[GGA-PBEsol] TiCo (No. 62): unit cell volume (8 atoms) = 102.2 Å³
[r²SCAN] NaScHfO4 (No. 26): unit cell volume = 337.7 Å³, number of formula units Z = 4, volume per atom = 12.06 Å³
[GGA-PBEsol] ordered Ti2In0.5Ga0.5 (No. 12): unit cell volume (12 atoms) = 201.3 Å³
[PET-OMat-S (machine-learned potential)] Ta2CrRuN2 (No. 99): unit cell volume = 70.07 Å³, number of atoms in the cell = 6
[DFT-LDA] MgVO3 (No. 63): unit cell volume = 272.6 Å³, number of formula units Z = 4, volume per atom = 13.63 Å³
[MACE-MPA-0 (machine-learned potential)] MgSc2InN (No. 123): unit cell volume = 87.05 Å³, number of formula units Z = 1, volume per atom = 17.41 Å³
[GGA-PBEsol] Mg8Pt4Pd2ZnIn (P2/m): unit cell volume (Z = 1) = 258.9 Å³
[DFT-LDA] CaRh2P2 (No. 139): unit cell volume (Z = 2) = 149.5 Å³
[HSEsol] B2 TiAl: unit cell volume (2 atoms) = 30.96 Å³, volume per atom = 15.48 Å³
[r²SCAN] GeSnO3 (No. 221): unit cell volume (Z = 1) = 64.76 Å³
[r2SCAN+U+rVV10] Ca2Cu(PO4)2 (No. 2): unit cell volume (Z = 1) = 165.2 Å³
[GGA-PBEsol] MgTiIrGa (No. 216): unit cell volume = 235.6 Å³, number of formula units Z = 4
[MACE-MPA-0 (machine-learned potential)] cubic LaAlO3 (No. 221): unit cell volume = 55.51 Å³, number of atoms in the cell = 5, volume per atom = 11.10 Å³
[PET-OMat-S (machine-learned potential)] In3NAs2 (P3m1): unit cell volume = 148.8 Å³, number of formula units Z = 1
[PBE+SOC] Cs2CdHgCl6 (No. 225): unit cell volume (40 atoms) = 1229 Å³, volume per atom = 30.73 Å³
[GGA-PBE] TiMoCS (No. 187): unit cell volume = 101.6 Å³, number of atoms in the cell = 8